DFT results

Calculations on AuCl (P6_3mc) with PBE+D3 yield a volume of the unit cell (Z = 2) of 91.26 Å³.
Calculations on PdNb2S6 (C2/m) with r2SCAN+rVV10 yield a unit cell volume (18 atoms) of 350.1 Å³.
With rev-vdW-DF2, we obtain for WFe3Si2 (P4/mmm) a conventional cell volume (6 atoms) of 67.30 Å³.
With PBE0, we obtain for CsCl-type CaTe a unit cell volume (Z = 1) of 60.14 Å³.
With MS1, we obtain for Pd2Si (P-62m) a cell volume (9 atoms) of 125.0 Å³ and a volume per atom of 13.89 Å³.
Calculations on orthorhombic Ba2SiO4 with HSE06+D3 yield a cell volume (28 atoms) of 430.9 Å³.
With rigid-ion Morse (force field), we obtain for NiCoO2 (R-3m) a unit-cell volume (hexagonal axes, Z = 3) of 158.6 Å³ and a volume per atom of 13.21 Å³.
Calculations on Be3LaYAs4 (P-6m2) with DFT (PBEsol) yield a unit cell volume of 201.6 Å³ and a number of atoms in the cell of 9.